DFT (r2SCAN) predicts that Ca4NF5 (Immm) has a phonon entropy at 50 K of 10 J/(mol K), a phonon entropy at 100 K of 52 J/(mol K), a phonon entropy at 200 K of 153 J/(mol K), a phonon entropy at 298 K of 234 J/(mol K), a phonon entropy at 600 K of 395 J/(mol K) and a phonon entropy at 1000 K of 520 J/(mol K).